Computed values

r2SCAN run on Sr2Ag2Ge in C2/c finished: average Bader volume per Sr atom = 20.5 Å^3, average Bader volume per Ag atom = 27.3 Å^3, average Bader volume per Ge atom = 33.3 Å^3
r2SCAN run on La2RhSi in Amm2 finished: average Bader volume per La atom = 24.2 Å^3, average Bader volume per Rh atom = 26.6 Å^3, average Bader volume per Si atom = 25.3 Å^3
r2SCAN run on BaCa2Pt2 in I4/mmm finished: average Bader volume per Ba atom = 29.7 Å^3, average Bader volume per Ca atom = 15.2 Å^3, average Bader volume per Pt atom = 39.7 Å^3
r2SCAN+rVV10 run on C₁₂H₃₂Br₂CoO₁₀ in P1̄ finished: average Bader volume per Co atom = 9.8 Å^3, average Bader volume per H atom = 5.5 Å^3, average Bader volume per C atom = 7.6 Å^3, average Bader volume per O atom = 14.5 Å^3, average Bader volume per Br atom = 39.5 Å^3
r2SCAN+rVV10 run on Cs₄BiSbCl₁₂ in I4₁/amd finished: average Bader volume per Cs atom = 36.5 Å^3, average Bader volume per Bi atom = 19.5 Å^3, average Bader volume per Sb atom = 12.3 Å^3, average Bader volume per Cl atom = 31.7 Å^3
r2SCAN+rVV10 run on Tl₈Po₃ in C2/m finished: average Bader volume per Tl atom = 29.9 Å^3, average Bader volume per Po atom = 38.8 Å^3
r2SCAN+rVV10 run on NH₄CH₂NS₂ in Cc finished: average Bader volume per C atom = 8.6 Å^3, average Bader volume per H atom = 3.1 Å^3, average Bader volume per N atom = 16.3 Å^3, average Bader volume per S atom = 31.1 Å^3
r2SCAN run on SrScO(AsO₄) in C2/c finished: average Bader volume per Sr atom = 16.9 Å^3, average Bader volume per Sc atom = 8.6 Å^3, average Bader volume per As atom = 7.7 Å^3, average Bader volume per O atom = 15.4 Å^3
r2SCAN run on MgCrN₂ (magnesium chromium nitride) in Pna2₁ finished: average Bader volume per Mg atom = 5.2 Å^3, average Bader volume per Cr atom = 8.6 Å^3, average Bader volume per N atom = 16.4 Å^3
r2SCAN run on Al₈Ta₆O₂₇F in P1 finished: average Bader volume per Al atom = 3.2 Å^3, average Bader volume per Ta atom = 9.0 Å^3, average Bader volume per O atom = 12.4 Å^3, average Bader volume per F atom = 11.5 Å^3
r2SCAN run on MnCu5Au6 in P2/m finished: average Bader volume per Mn atom = 10.6 Å^3, average Bader volume per Cu atom = 11.2 Å^3, average Bader volume per Au atom = 18.6 Å^3
r2SCAN run on Sc-Pd-Ga compound Sc₂PdGa₃ in Fmmm finished: average Bader volume per Sc atom = 11.5 Å^3, average Bader volume per Pd atom = 23.0 Å^3, average Bader volume per Ga atom = 19.6 Å^3
r2SCAN+U run on CsCoRuF₆ (cesium cobalt ruthenium fluoride) in P1̄ finished: average Bader volume per Cs atom = 38.2 Å^3, average Bader volume per Co atom = 9.1 Å^3, average Bader volume per Ru atom = 12.4 Å^3, average Bader volume per F atom = 14.2 Å^3
r2SCAN run on TaAsO₄ in P1̄ finished: average Bader volume per Ta atom = 9.4 Å^3, average Bader volume per As atom = 15.1 Å^3, average Bader volume per O atom = 14.3 Å^3
r2SCAN run on V-Os compound VOs in Pm3̄m finished: average Bader volume per V atom = 8.6 Å^3, average Bader volume per Os atom = 18.6 Å^3
r2SCAN+rVV10 run on Ba-Au-Ga compound Ba₂AuGa in R3m finished: average Bader volume per Ba atom = 49.1 Å^3, average Bader volume per Au atom = 33.4 Å^3, average Bader volume per Ga atom = 28.1 Å^3
r2SCAN+rVV10 run on Fr₄BiBr (francium bismuth bromide) in C2/c finished: average Bader volume per Fr atom = 52.0 Å^3, average Bader volume per Bi atom = 79.1 Å^3, average Bader volume per Br atom = 41.0 Å^3
r2SCAN run on NaGa2VO6 in C2/c finished: average Bader volume per Na atom = 9.0 Å^3, average Bader volume per Ga atom = 8.1 Å^3, average Bader volume per V atom = 7.6 Å^3, average Bader volume per O atom = 16.4 Å^3
r2SCAN run on Zr₂InS (zirconium indium sulfide) in R3m finished: average Bader volume per Zr atom = 16.8 Å^3, average Bader volume per In atom = 29.3 Å^3, average Bader volume per S atom = 20.3 Å^3
r2SCAN run on Ca-La-Y compound CaLaY₁₄ in Amm2 finished: average Bader volume per Ca atom = 18.2 Å^3, average Bader volume per La atom = 41.3 Å^3, average Bader volume per Y atom = 34.4 Å^3
r2SCAN run on SiO₂ in C2/m finished: average Bader volume per Si atom = 2.7 Å^3, average Bader volume per O atom = 18.5 Å^3
r2SCAN+rVV10 run on BiGaO3 in R-3 finished: average Bader volume per Bi atom = 23.8 Å^3, average Bader volume per Ga atom = 6.8 Å^3, average Bader volume per O atom = 13.9 Å^3
r2SCAN+rVV10 run on BaRhAgSb₂ (barium rhodium silver antimonide) in P4/nmm finished: average Bader volume per Ba atom = 25.7 Å^3, average Bader volume per Rh atom = 21.8 Å^3, average Bader volume per Ag atom = 22.2 Å^3, average Bader volume per Sb atom = 26.6 Å^3
r2SCAN run on Zr₂AsN in P6₃/mmc finished: average Bader volume per Zr atom = 13.1 Å^3, average Bader volume per As atom = 23.7 Å^3, average Bader volume per N atom = 13.5 Å^3